{"compound": "triclinic C13H17ClN4O", "space_group": "#2", "method": "r²SCAN+rVV10 shifted to the HSE06 gap", "refractive index at 589 nm (at 34° from b)": 1.53, "refractive index at 589 nm (at 32° from a)": 1.80, "refractive index at 589 nm (at 42° from c)": 1.99}
{"compound": "trigonal F8Ga2InTl", "space_group": "#164", "method": "r²SCAN shifted to the HSE06 gap", "refractive index at 589 nm (across c)": 1.56, "refractive index at 589 nm (along c)": 1.55}
{"compound": "rhombohedral NiO8S2Sr", "space_group": "#148", "method": "r²SCAN+U shifted to the HSE06 gap", "refractive index at 589 nm (across c)": 1.72, "refractive index at 589 nm (along c)": 1.70}
{"compound": "monoclinic antimony tritelluride", "space_group": "#12", "method": "r²SCAN shifted to the HSE06 gap with spin–orbit coupling", "refractive index at 589 nm (along b)": 4.70, "refractive index at 589 nm (at 28° from a)": 3.27, "refractive index at 589 nm (at 33° from c)": 5.96, "experiment": "Sb2Te3 (trigonal, R-3m): refractive index 9"}
{"compound": "RbCu2TaTe4", "space_group": "Ama2", "method": "r²SCAN+rVV10 shifted to the HSE06 gap", "refractive index at 589 nm (along a)": 3.45, "refractive index at 589 nm (along b)": 3.34, "refractive index at 589 nm (along c)": 3.43}
{"compound": "CsNaGa2H8", "space_group": "R-3", "method": "r²SCAN shifted to the HSE06 gap", "refractive index at 589 nm (across c)": 1.65, "refractive index at 589 nm (along c)": 1.64}
{"compound": "tetragonal dicesium disulfide", "space_group": "#92", "method": "r²SCAN+rVV10 shifted to the HSE06 gap", "refractive index at 589 nm (across c)": 1.87, "refractive index at 589 nm (along c)": 1.85}
{"compound": "tetragonal INdO", "space_group": "#129", "method": "r²SCAN+rVV10 shifted to the HSE06 gap", "refractive index at 589 nm (across c)": 2.23, "refractive index at 589 nm (along c)": 2.11}
{"compound": "trigonal Se2Te4W3", "space_group": "#156", "method": "r²SCAN shifted to the HSE06 gap with spin–orbit coupling", "refractive index at 589 nm (across c)": 4.36, "refractive index at 589 nm (along c)": 3.53}
{"compound": "LiAcOI2", "space_group": "P4/nmm", "method": "r²SCAN+rVV10 shifted to the HSE06 gap", "refractive index at 589 nm (across c)": 2.11, "refractive index at 589 nm (along c)": 2.08}
{"compound": "tetragonal BaCdFSb", "space_group": "#129", "method": "r²SCAN+rVV10 shifted to the HSE06 gap", "refractive index at 589 nm (across c)": 3.64, "refractive index at 589 nm (along c)": 3.13}
{"compound": "monoclinic C3H16As2N2O8", "space_group": "#15", "method": "r²SCAN+rVV10 shifted to the HSE06 gap", "refractive index at 589 nm (nearly perpendicular to the ab plane)": 1.61, "refractive index at 589 nm (along b)": 1.62, "refractive index at 589 nm (at 3° from a)": 1.64}